At the r²SCAN level, the (100) surface plane of Si7C [P-43m] shows a surface energy of 1.34 J m⁻². According to r2SCAN+rVV10, the (241) surface of Na(H2S)(SeH) [C2/m] (remark: perhaps lowered by a distortion) has a surface energy of 0.11 J m⁻². At the r²SCAN level, the (01-12) surface of Sr2Zr7O16 [R-3] (ending in half a plane of ZrO2 over O) shows a surface energy of 1.52 J m⁻². According to GGA-PBEsol, the (100) surface plane of Sr2Cu2CoO2S2 [I4/mmm] (5.7 Å slab) has a surface energy of 0.95 J m⁻².